First-principles data

Sn3Ge2SiN8 (R3m)
functional: HSE06 hybrid DFT
calculated smallest direct gap: 2.025 eV
hole mass (harmonic mean over directions): 0.629 m_e
shear modulus (Hill average): 154.6 GPa
Young's modulus (Hill average): 379.8 GPa
elastic constant C11: 453.9 GPa
elastic constant C12: 128.0 GPa

RbLaTl2I6 (R3)
functional: revM06
remark: doubtful: it relaxed to a cell whose proportions differ from the given one's by over 8%
calculated smallest direct gap: 5.757 eV

K2TeBr4I2 (C2/m), -2% biaxial strain in the (010) plane
functional: HSE06 hybrid DFT
calculated smallest direct gap: 2.736 eV
hole mass (harmonic mean over directions): 1.269 m_e
energy relative to the unstrained cell: 1.546 meV/atom
mean in-plane stress, positive in tension: -0.304 GPa

zinc-blende BeS (F-43m), +3% biaxial strain in the (001) plane, other dimensions held
functional: HSE06 hybrid DFT
calculated smallest direct gap: 6.376 eV

C6H8Al2O4 (P-1), +2% uniaxial strain along [001], other dimensions held
functional: B1WC
calculated smallest direct gap: 4.506 eV

ZnTlAlSe3Te (P1)
functional: evGW@r2SCAN
calculated smallest direct gap: 1.675 eV

TiNBr (R-3m), +1.5% biaxial strain in the (0001) plane, other dimensions held
functional: TASK
calculated smallest direct gap: 1.827 eV

Bi3NbO7 (C2221), +1.6% biaxial strain in the (010) plane
functional: DD-RSH-CAM
calculated smallest direct gap: 3.571 eV

Ag2CdSiO4 (I-4)
functional: HSE12s
calculated smallest direct gap: 2.506 eV

Zr2SSe2Te (P3m1), on the lattice of Sn2SSe2Te
functional: HISS
calculated smallest direct gap: 1.051 eV

Pb3CdTe4 (R-3m), -2.4% biaxial strain in the (0001) plane
functional: r2SCAN meta-GGA
calculated smallest direct gap: 1.195 eV

Na2TeBr4I2 (C2/m)
functional: HSE06 hybrid DFT
calculated smallest direct gap: 2.681 eV